Calculated properties

According to r²SCAN, Fe1 Ge1 Mn4 (space group C2/m) has a largest atomic moment of 3.45 μB, a magnetisation of 0.00 T, a size of the spin polarisation at Fermi level of 0.0 % and a lead of parallel spins over the best other order of -148.6 meV per magnetic atom.
According to MACE-MPA-0 (machine-learned potential), AgAlS2 (space group P3m1) (-0.75% uniaxial strain along [0001]) has an energy relative to the unstrained cell of 0.444 meV/atom and a uniaxial stress, positive in tension of -1.018 GPa.
At the GGA-PBEsol level, S2 Se2 Sn1 Zr1 (space group Cmm2) (4 + 4 superlattice) shows a density of 4.857 g/cm³, a mean distance to the nearest neighbour of 2.552 Å, a lattice constant a of 8.710 Å, a lattice constant b of 8.835 Å, a lattice constant c of 15.35 Å and a mean distance from S to its 3 nearest neighbours of 2.560 Å.
According to r²SCAN, B3 N4 Sc1 (space group P-43m) has a hole mass (harmonic mean over directions) of 1.612 m_e.
At the GGA-PBEsol level, LiAu3 (space group Pm-3m) shows a density of states within about 0.2 eV of the Fermi level of 0.311 states/eV per atom, a mean Fermi velocity of 7.340 10⁵ m/s, a shear modulus (Hill average) of 35.46 GPa, a Young's modulus (Hill average) of 97.51 GPa, an elastic constant C11 of 161.3 GPa and an elastic constant C12 of 114.4 GPa.
At the HSE level, NaGaH4 (space group Ama2) shows a calculated least direct gap of 6.43 eV.
At the PBE0@PBE level, fluorite CdF2 (at 6 GPa) shows a calculated band gap of 6.08 eV. Experimentally, CdF2 (Fm-3m) at ambient pressure has a band gap of 8.0 eV (approximate).
According to HSE, Pt3 Sb4 Th3 (space group R3m) has a calculated least direct gap of 0.88 eV.
At the r²SCAN's bands fitted to HSE06's (with spin-orbit coupling) level, Bi1 I2 Sb1 (space group C2/m) (temperature: 600, bands: hse06, doping: 20) shows a band gap of the bands used, in HSE06 with spin-orbit coupling, negative for an overlap of 0.69 eV.
According to GGA-PBEsol, Ge2 Ru2 Y1 (space group I4/mmm) has a bulk modulus of 149 GPa.
At the r²SCAN level, C2 Ca1 Cd1 O6 (space group R-3) shows a net magnetic moment of 0.00 μB/atom.
According to SevenNet-0 (machine-learned potential), ordered Hf0.25Zr0.75N (space group P4/mmm) has a lowest optical phonon at the zone centre (negative if imaginary) of 66.25 cm⁻¹.
At the r²SCAN+rVV10 level, As2 Ge2 Sn5 Te10 (space group Cm) shows a density of 6.36 g/cm³, a cohesive energy of 3.12 eV/atom and a states at Fermi level of 0.03 per eV per atom.
At the r²SCAN level, the (211) surface of AlAcO3 (space group Pm-3m) shows a surface energy of 1.55 J/m2.
At the r²SCAN level, Al1 Be2 Pt5 Sc2 (space group P4/mbm) shows a net magnetic moment of 0.00 μB/atom.
According to HSE, B1 Ca2 N5 (space group C2/m) has a volume of 15.6 Å³/atom.